formula & space group & case & theory & remark & result \\
\hline
tetragonal V₂MoCr intermetallic & P4/mmm & - & r2SCAN & - & energy above hull (E_hull) 43 meV per atom; cohesive energy per atom 4.65 eV/atom; Fermi-level density of states 0.73 per eV per atom; bare Sommerfeld coefficient 6.92 mJ/(mol K²); ρ 7.63 g/cm³ \\
tetragonal CaPd₁₂Bi₃ intermetallic & P4/mmm & - & r2SCAN & - & energy above hull (E_hull) 15 meV per atom; cohesive energy per atom 3.95 eV/atom; Fermi-level density of states 0.30 per eV per atom; bare Sommerfeld coefficient 11.5 mJ/(mol K²); ρ 11.74 g/cm³; ΔH_f (incl. SOC) -0.271 eV/atom \\
tetragonal scandium titanium tin nitride (Sc₂Ti₂Sn₂N) & I4/mmm & (001) face, 7.4 Å film & PBEsol+DMFT & - & electronic specific heat coefficient C_el/T 12.789 mJ/(mol K²) \\
hexagonal BCa₃N₃ & P6₃/m & - & r2SCAN & - & S_vib at 50 K 4.9 J/(mol K); S_vib at 100 K 23.8 J/(mol K); S_vib at 200 K 74.2 J/(mol K); S_vib at 298 K 119.7 J/(mol K); S_vib at 600 K 220.5 J/(mol K); S_vib at 1000 K 303.8 J/(mol K) \\
IrMoO5 & Amm2 & at 2 GPa & PBEsol+DMFT & - & electronic specific heat coefficient C_el/T 4.480 mJ/(mol K²) \\
tetragonal CsIn₂Bi₂ intermetallic & I4/mmm & - & r2SCAN+rVV10 & - & energy above hull (E_hull) 0.0 meV per atom; cohesive energy per atom 2.57 eV/atom; Fermi-level density of states 0.17 per eV per atom; bare Sommerfeld coefficient 2.00 mJ/(mol K²); ρ 6.82 g/cm³; ΔH_f (incl. SOC) -0.327 eV/atom \\
amorphous Mn75B25 & - & - & r2SCAN & a learned potential made the glass & S_vib(300 K) 3.01 k_B per atom; zero-point energy 49.9 meV per atom \\
cubic distrontium germanide (Sr₂Ge) & Fm3̄m & - & r2SCAN & - & directionally averaged linear coefficient of thermal expansion (CTE) at 300 K 14.75 ppm/K; Grüneisen parameter at 300 K 1.230; C_p at 300 K 74.40 J/(mol K); standard entropy at 298.15 K 131.94 J/(mol K) \\
tetragonal magnesium vanadium oxide (Mg₄VO₅) & I4/m & - & r2SCAN+U & - & constant-volume heat capacity (Cv, 50 K) 5 J/(mol K); constant-volume heat capacity (Cv, 100 K) 44 J/(mol K); constant-volume heat capacity (Cv, 200 K) 137 J/(mol K); constant-volume heat capacity (Cv, 298 K) 186 J/(mol K); constant-volume heat capacity (Cv, 600 K) 231 J/(mol K); constant-volume heat capacity (Cv, 1000 K) 243 J/(mol K) \\
orthorhombic Sr₄Rh₃Zn intermetallic & Pmm2 & - & r2SCAN & - & energy above hull (E_hull) 34 meV per atom; cohesive energy per atom 3.41 eV/atom; Fermi-level density of states 0.51 per eV per atom; bare Sommerfeld coefficient 9.60 mJ/(mol K²); ρ 5.39 g/cm³ \\
tetragonal TiFe₂Al₅ intermetallic & I4/mmm & - & PBEsol+DMFT & - & electronic specific heat coefficient C_el/T 103.44 mJ/(mol K²) \\
monoclinic manganese copper germanide (MnCu₆Ge₂) & C2/m & - & r2SCAN & - & energy above hull (E_hull) 78 meV per atom; cohesive energy per atom 3.78 eV/atom; Fermi-level density of states 0.35 per eV per atom; bare Sommerfeld coefficient 7.47 mJ/(mol K²); ρ 8.00 g/cm³ \\